Q: What does GGA-PBEsol give for rhombohedral TlBiSe2 (thallium bismuth selenide) in No. 166?
A: The lowest zone-centre optic mode frequency (negative when imaginary) is 46.43 1/cm, the orientation-averaged linear thermal expansion coefficient αL(300 K) is 19.25 10⁻⁶/K, the Grüneisen parameter at 300 K is 1.729, the heat capacity Cp at 300 K is 101.08 J/(mol K) and the third-law entropy at 298.15 K is 202.48 J/(mol K).

Q: What does PBEsol, quasi-harmonic to first order, at constant pressure, with the electrons' part, if any give for cubic Tm-Hg-Zn compound TmHg2Zn in No. 225?
A: The Cp at 300 K (PBEsol) is 103.6 J/(mol K).

Q: What does GGA-PBEsol give for tetragonal SnPbTe2 (tin lead telluride) in No. 123?
A: The orientation-averaged linear thermal expansion coefficient αL(300 K) is 21.26 10⁻⁶/K, the Grüneisen parameter at 300 K is 2.397, the heat capacity Cp at 300 K is 103.12 J/(mol K) and the third-law entropy at 298.15 K is 210.80 J/(mol K).

Q: What does GGA-PBEsol give for rhombohedral In2NP in No. 160?
A: The lowest zone-centre optic mode frequency (negative when imaginary) is 60.04 1/cm, the orientation-averaged linear thermal expansion coefficient αL(300 K) is 5.308 10⁻⁶/K, the in-plane (⊥ c) coefficient of linear thermal expansion at 300 K is 5.962 10⁻⁶/K, the αc at 300 K is 4.002 10⁻⁶/K, the Grüneisen parameter at 300 K is 0.765 and the heat capacity Cp at 300 K is 87.16 J/(mol K).

Q: What does harmonic phonons (r2SCAN+U, with PBEsol+U's Born charges) give for trigonal Li2CrO2F in No. 164?
A: The frequency of the most unstable phonon mode from r²SCAN+U (negative, or 0 if all modes are stable) is 0 1/cm, the maximum phonon frequency (r2SCAN+U) is 699 1/cm, the average phonon frequency (r2SCAN+U) is 376 1/cm, the ratio of upper to lower edge of the lowest phonon band gap (r2SCAN+U, 1 if no gap) is 1, the E_ZPE (r²SCAN+U) is 69.9 meV/atom and the vibrational entropy at 298 K (r2SCAN+U) is 92.4 J/(mol K).

In the lab, InP (F-43m) at ambient pressure shows a Grüneisen parameter of 0.6 (high-temperature value, thermal expansion) and a standard entropy of 59.8 J/(mol K) (298 K). In the lab, InP (cubic, F-43m) at ambient pressure shows a heat capacity of 45.44 J/(mol K). In the lab, InP (sphalerite, F-43m) at ambient pressure shows a linear thermal expansion coefficient of 4.6 10⁻⁶/K (300 K).
Task: estimate the PET-OMAD-S (machine-learned potential) result for zinc-blende InP (at 2 GPa).
Answer: orientation-averaged linear thermal expansion coefficient αL(300 K) 3.046 10⁻⁶/K, Grüneisen parameter at 300 K 0.448, heat capacity Cp at 300 K 44.92 J/(mol K) and third-law entropy at 298.15 K 63.84 J/(mol K)

Task: estimate the PET-MAD, harmonic (on a structure that the potential relaxed and DFT didn't) result for tetragonal Li6PbSi (lithium lead silicide) in No. 123 (element: Li).
Answer: ω_upper/ω_lower of the lowest phonon gap (MLIP, 1 if none) 1, ZPE (MLIP) 46.9 meV/atom, vibrational entropy at 298 K by a learned potential 208.8 J/(mol K), harmonic heat capacity at 298 K by a learned potential 173.6 J/(mol K), Li-projected average phonon frequency ⟨ω⟩ (ML potential) 298 1/cm and rms displacement of Li along one axis at 298 K from a machine-learned potential 0.156 Å

Q: What does PET-OMAD-S (machine-learned potential) give for full-Heusler HfNi2Sn in Fm-3m?
A: The lowest zone-centre optic mode frequency (negative when imaginary) is 116.2 1/cm, the orientation-averaged linear thermal expansion coefficient αL(300 K) is 14.65 10⁻⁶/K, the Grüneisen parameter at 300 K is 2.546, the heat capacity Cp at 300 K is 99.68 J/(mol K) and the third-law entropy at 298.15 K is 158.48 J/(mol K).